DFT results

## Ag6Se2S (C2/c)
DFT (r2SCAN) results
energy above hull: 50 meV/atom
cohesive energy: 2.88 eV/atom
density: 6.45 g/cm³

## TbOI (P4/nmm)
r2SCAN+rVV10 results
remark: 4f levels left out
energy above hull: 0.0 meV/atom
density: 7.06 g/cm³
formation energy with spin-orbit coupling: -3.058 eV/atom